| Crystal | Space group | Case | Theory | Remark | Result |
|---|---|---|---|---|---|
| orthorhombic La(CN₂)F | Cmcm, no. 63 | electron carriers | HSE06+SOC | - | Seebeck coefficient at 900 K and a carrier concentration of 1e+18 cm⁻³ -604 μV K⁻¹; Seebeck coefficient at 900 K and a carrier concentration of 1e+19 cm⁻³ -407 μV K⁻¹; Seebeck coefficient at 900 K and a carrier concentration of 1e+20 cm⁻³ -217 μV K⁻¹; Seebeck coefficient at 900 K and a carrier concentration of 1e+21 cm⁻³ -73 μV K⁻¹ |
| tetragonal Ba₂IrAuN | P4/mmm, no. 123 | - | r2SCAN+rVV10 | metallic, and in good metals electrons carry most of the heat | Pugh's ductility index (B/G) 2.18; longitudinal acoustic velocity 3.63 km/s; transverse sound velocity 1.94 km/s; mean sound speed 2.16 km/s; Debye characteristic temperature 221 K; lower limit of lattice thermal conductivity 0.49 W/m·K |
| orthorhombic LiSr₂NH₂ | Pnma, no. 62 | absolute temperature 300 K | r2SCAN meta-GGA | - | frequency below which phonons contribute 50% of κ_L in 100 nm grains 62 cm⁻¹; frequency below which phonons contribute 90% of κ_L in 100 nm grains 156 cm⁻¹ |
| CdZnTe2 | Cm | In on Cd's site, site 2a at 0 0 0, in the growth that favours it most | r2SCAN+rVV10 with HSE06 band edges | - | formation energy E_f of the defect with charge +1 for a Fermi level at the top of the valence band -0.69 eV; formation energy E_f of the defect with charge -1 for a Fermi level at the top of the valence band 2.64 eV |
| orthorhombic Cs₂PbZrO₄ | Pmmn, no. 59 | - | r2SCAN meta-GGA | - | energy above the ground-state hull 78 meV/atom; cohesion energy 4.89 eV/atom; volumetric mass density 5.56 g/cm3; formation energy per atom including spin-orbit coupling -2.204 eV/atom |
| monoclinic Ba₂AgAlS₄ | P2₁/c, no. 14 | - | r2SCAN+rVV10 | - | energy above the ground-state hull 0.0 meV/atom; cohesion energy 4.69 eV/atom; volumetric mass density 4.41 g/cm3 |
| Chevrel-phase TlMo₆S₈ | - | - | r2SCAN meta-GGA | - | lightness in the CIE L*a*b* color space 70; color coordinate a* 1; CIELAB b* 1; C* value in CIELAB color space 2 |
| CsW(PO4)2 | C2/m | - | r2SCAN+U | - | ΔH_f -2.43 eV/atom |
| triclinic Li₆CuB₄O₁₀ | P1̄, no. 2 | - | r2SCAN meta-GGA | - | second-order elastic constant C24 -19.3 GPa; second-order elastic constant C25 6.1 GPa; second-order elastic constant C26 -32.8 GPa; second-order elastic constant C34 20.1 GPa; second-order elastic constant C35 -24.2 GPa; second-order elastic constant C36 -8.6 GPa |
| triclinic AlGa₃Si₄O₁₄ | P1, no. 1 | - | HSE12s | - | theoretical band gap E_g 6.56 eV |
| tetragonal VSeCl | I4̄m2, no. 119 | - | r2SCAN meta-GGA | - | largest local moment 1.85 μB; volume magnetization μ_0M 0.36 T; E(lowest non-FM order) − E(FM) 2 meV per magnetic atom |
| rhombohedral Mg₃Ga | R3̄m, no. 166 | - | GGA-PBEsol | - | cell volume per atom 20.0 Å³/atom |
| hexagonal yttrium fluoride | P6₃/m, no. 176 | electron carriers | r2SCAN+SOC | - | maximum S²σ/τ at 300 K 5.3 ×10¹⁰ W/(m K² s); maximum S²σ/τ at 600 K 19 ×10¹⁰ W/(m K² s); maximum S²σ/τ at 900 K 33 ×10¹⁰ W/(m K² s) |
| monoclinic Na₄B₂O₅ | C2/c, no. 15 | - | r2SCAN meta-GGA | - | rms displacement of Na along the a axis at 298 K 0.109 Å; u_rms(Na) along b at 298 K 0.108 Å; u_rms of Na along c at 298 K 0.122 Å; rms displacement of B along the a axis at 298 K 0.080 Å; u_rms(B) along b at 298 K 0.086 Å; u_rms of B along c at 298 K 0.095 Å |
| monoclinic RbNaSnO₃ | C2/c, no. 15 | - | r2SCAN meta-GGA | - | theoretical direct gap E_g^dir 2.71 eV; theoretical SOC-corrected band gap 2.71 eV |
| orthorhombic BaNi₂Ge | Pmmn, no. 59 | - | r2SCAN meta-GGA | - | a-axis resistivity at 300 K 16 uOhm cm; resistivity ρ_b at T = 300 K 12 uOhm cm; ρ (I ∥ c) at 300 K 190 uOhm cm |
| cubic LiRh₂Bi | Fm3̄m, no. 225 | - | r2SCAN meta-GGA | - | volumetric mass density 11.25 g/cm3; decomposition energy ΔE_d (compound minus competing phases) 17 meV/atom; cohesion energy 3.98 eV/atom; N(E_F) 0.52 per eV per atom |
| tetragonal MnFeSe₂ | P4̄m2, no. 115 | - | sX-LDA | - | total magnetic moment per atom 2.23 μB per atom |
| tetragonal Ba₄Al₅SiAsO₁₂ | I4̄, no. 82 | - | HSE06 hybrid DFT | - | theoretical direct gap E_g^dir 2.17 eV; theoretical SOC-corrected band gap 2.12 eV |
| orthorhombic MgGeN₂ (010) covered by trigonal Si₃N₄ (101̄0) | - | - | r2SCAN+rVV10 | - | work of separation per unit area 2.59 J/m2; shortest nearest-neighbor distance across the interface 1.78 Å; interface dipole barrier 2.66 eV |
| orthorhombic Gd₃AlO | C222, no. 21 | point defect Co_Al, 1 out of 6 | HISS | - | cell spin magnetic moment 1.729 μB; highest spin magnetic moment among all atomic sites 7.094 μB |
| cubic GaSb (110) covered by bcc W (110) | - | - | r2SCAN+rVV10 | - | shortest nearest-neighbor distance across the interface 2.56 Å; interface dipole barrier 1.02 eV |
| Mg4AuGe | P4/mmm | - | r2SCAN meta-GGA | - | average Bader charge of Mg 1.51 e; average Bader charge of Au -3.14 e; average Bader charge of Ge -2.89 e |
| La2YAg6 | P6/mmm | - | r2SCAN meta-GGA | - | silver 4d occupation number per atom 9.8; occupied Ag 4d band centre relative to E_F -5.06 eV |
| orthorhombic thallium nickelate | Pnma, no. 62 | - | r2SCAN+U | - | ΔH_f -0.88 eV/atom |
| rhombohedral ZnSn₂Bi | R3m, no. 160 | - | r2SCAN+rVV10 | - | Bi quadrupolar coupling magnitude 197 MHz; highest Bi NQR frequency 32.8 MHz |
| 2H-silicon | - | point defect Rh_Si, 1 out of 36 | r2SCAN meta-GGA | - | lattice parameter along the a axis 3.818 Å; lattice parameter c 6.351 Å; mean distance between the dopant and its 4 nearest neighbours 2.313 Å; change in average atomic volume -0.369 % |
| monoclinic La₄Pt₂Ag₅ | P2/m, no. 10 | - | r2SCAN meta-GGA | - | unscreened free-carrier plasma energy ħω_p 3.10 eV; minimum Drude plasma frequency over polarization directions 2.76 eV; first (lowest) plasmon energy 10.65 eV; localised surface plasmon Q factor (−ε_1/ε_2) for 633 nm light 0.46; solar-weighted absorptance of an optically thick sample 42 %; VLT (10 nm film) 40 % |
| a-Nd₂Si₂O₇–GaN interface | - | - | r2SCAN with hybrid band edges | a learned potential made the glass; 4f levels left out | hole barrier height 0.964 eV |
| monoclinic Al₂O₃ (100) covered by trigonal HfTe₂ (0001) | - | - | r2SCAN+rVV10 | this method failed a lab check: work of separation | work of separation per unit area 0.29 J/m2 |
| trigonal Sc₂Ni₆Al | P3̄m1, no. 164 | - | r2SCAN meta-GGA | - | scandium 3d density of states at the Fermi energy per eV per scandium atom 0.30; nickel 3d density of states at the Fermi energy per eV per nickel atom 0.52; aluminum 3p density of states at the Fermi energy per eV per aluminum atom 0.30 |
| Sc3MgO | Cm | - | r2SCAN meta-GGA | - | ΔH_f -1.24 eV/atom |